First-principles data

At the r2SCAN level, Y2Ir3ZnGa4 [P-4m2] shows a mean Bader charge (Y) of 1.81 e, a mean Bader charge (Ir) of -1.59 e, a mean Bader charge (Zn) of 0.15 e and a mean Bader charge (Ga) of 0.25 e.

At the r²SCAN+rVV10 level, monoclinic cesium thallium lead sulfide CsTlPbS₂ [C2/m, No. 12] shows a mean Bader charge (Cs) of 0.78 e, a mean Bader charge (Tl) of 0.46 e, a mean Bader charge (Pb) of 0.91 e and a mean Bader charge (S) of -1.07 e.

According to r2SCAN, CaLaIr4Si4 [P4/mmm] has a mean Bader charge (Ca) of 1.41 e, a mean Bader charge (La) of 1.58 e, a mean Bader charge (Ir) of -1.52 e and a mean Bader charge (Si) of 0.77 e.

At the r²SCAN+rVV10 level, Ba2InBiAs [P21/m] shows a mean Bader charge (Ba) of 1.30 e, a mean Bader charge (In) of -0.06 e, a mean Bader charge (Bi) of -1.04 e and a mean Bader charge (As) of -1.49 e.

According to r2SCAN, tetragonal intermetallic ScPd₂Zn [I4/mmm, No. 139] has a mean Bader charge (Sc) of 1.62 e, a mean Bader charge (Pd) of -0.86 e and a mean Bader charge (Zn) of 0.10 e.

According to r²SCAN+rVV10, monoclinic lanthanum palladium chloride La₆PdCl₁₁ [C2/m, No. 12] has a mean Bader charge (La) of 1.78 e, a mean Bader charge (Pd) of -2.21 e and a mean Bader charge (Cl) of -0.77 e.

According to r2SCAN, CaSi [P212121] has a mean Bader charge (Ca) of 1.33 e and a mean Bader charge (Si) of -1.33 e.

At the r2SCAN level, tetragonal La₂Pd₄GeAs₃ [P-4m2, No. 115] shows a mean Bader charge (La) of 1.64 e, a mean Bader charge (Pd) of -0.49 e, a mean Bader charge (Ge) of 0.02 e and a mean Bader charge (As) of -0.44 e.

At the r2SCAN level, orthorhombic cesium copper cadmium fluoride CsCuCdF₆ [Imma, No. 74] shows a mean Bader charge (Cs) of 0.95 e, a mean Bader charge (Cu) of 1.77 e, a mean Bader charge (Cd) of 1.52 e and a mean Bader charge (F) of -0.71 e.

According to r2SCAN, orthorhombic intermetallic Mg₈PdAu₂ [Immm, No. 71] has a mean Bader charge (Mg) of 1.45 e, a mean Bader charge (Pd) of -4.18 e and a mean Bader charge (Au) of -3.73 e.

According to r2SCAN, LaHfNbO6 [P-31c] has a mean Bader charge (La) of 2.30 e, a mean Bader charge (Hf) of 2.69 e, a mean Bader charge (Nb) of 2.87 e and a mean Bader charge (O) of -1.31 e.

At the r2SCAN level, orthorhombic molybdenum phosphide MoP₂ [Cmc2₁, No. 36] shows a mean Bader charge (Mo) of 0.89 e and a mean Bader charge (P) of -0.45 e.

At the r²SCAN+rVV10 level, monoclinic (NO₂)₂(S₃O₁₀) [Cc, No. 9] shows a mean Bader charge (N) of 1.05 e, a mean Bader charge (S) of 3.92 e and a mean Bader charge (O) of -0.99 e.

At the r2SCAN level, tetragonal molybdenum arsenide Mo₅As₄ [I4/m, No. 87] shows a mean Bader charge (Mo) of 0.52 e and a mean Bader charge (As) of -0.65 e.

At the r2SCAN level, monoclinic barium titanium oxide BaTi₅O₁₁ [P2₁/c, No. 14] shows a mean Bader charge (Ba) of 1.68 e, a mean Bader charge (Ti) of 2.33 e and a mean Bader charge (O) of -1.21 e.

At the r2SCAN level, tetragonal strontium gold zinc silicide Sr₂AuZn₄Si₃ [P-4m2, No. 115] shows a mean Bader charge (Sr) of 1.38 e, a mean Bader charge (Au) of -0.92 e, a mean Bader charge (Zn) of 0.07 e and a mean Bader charge (Si) of -0.70 e.